Computed values

Formula & Symmetry & Case & Method & Remark & (PF/τ)_max (300 K) [×10¹⁰ W/(m K² s)] & (PF/τ)_max (600 K) [×10¹⁰ W/(m K² s)] & (PF/τ)_max (900 K) [×10¹⁰ W/(m K² s)] \\
\hline
K$_2$NaBP$_2$ & C2/m & p-type transport & r²SCAN + spin-orbit coupling & - & 8.7 & 15 & 20 \\
CaLaAl$_3$O$_7$ & P2$_1$ & p-type transport & r²SCAN + spin-orbit coupling & The holes are so heavy that they may hop rather than move in bands, which the calculation assumes & 6.8 & 9.2 & 9.7 \\
CaAu2F8 & I422 & electrons & HSE06 + spin-orbit coupling & - & 16 & 27 & 28 \\
AsOF & Cc & p-type transport & HSE06 + spin-orbit coupling & - & 13 & 25 & 37 \\
skutterudite IrP$_3$ & - & conduction electrons & HSE06 + spin-orbit coupling & - & 25 & 45 & 65 \\
BaZn(CO3)2 & R-3 & holes & r²SCAN + spin-orbit coupling & The holes are so heavy that they may hop rather than move in bands, which the calculation assumes & 18 & 18 & 16 \\
VO(PO4) & P4/n & holes & HSE06 + spin-orbit coupling & The holes are so heavy that they may hop rather than move in bands, which the calculation assumes & 23 & 28 & 30 \\
Ba$_2$PtHfO$_6$ & Fm$\bar{3}$m & conduction electrons & HSE06 + spin-orbit coupling & - & 38 & 87 & 130 \\
In$_2$GeS & I$\bar{4}$2d & p-type transport & r²SCAN + spin-orbit coupling & The undoped crystal's own electrons and holes change the coefficient by 10 μV/K or more up to 10¹⁹ per cm³ at 600 K and up to 10²⁰ at 900 K, and the second set's often at heavier doping and lower temperature too. Those values, of which some even have their sign reversed, hang on the gap, and on giving electrons and holes the same relaxation time. r2SCAN usually makes a gap too narrow. HSE06 gives these bands a gap of 0.70 eV & 25 & 57 & 76 \\
PdGeO$_4$ & C2/m & conduction electrons & HSE06 + spin-orbit coupling & - & 14 & 32 & 63 \\
La$_4$Ga$_2$O$_9$ & P2$_1$/c & p-type transport & HSE & The holes are so heavy that they may hop rather than move in bands, which the calculation assumes & 4.5 & 5.5 & 5.5 \\
AgP$_{15}$ & P$\bar{1}$ & p-type transport & HSE06 + spin-orbit coupling & - & 13 & 20 & 22 \\